DFT results

When LiMgSBr (P4/nmm) is calculated with time-dependent LDA, the main EELS peak energy (TDDFT) is 17.2 eV. When CsPS4 (C2/m) is calculated with time-dependent LDA, the main EELS peak energy (TDDFT) is 20.5 eV. We ran time-dependent LDA on NpCl4 (I41/amd) and found that its main EELS peak energy (TDDFT) is 22.1 eV. When CsCl-type OsAl is calculated with time-dependent LDA, the main EELS peak energy (TDDFT) is 24.0 eV.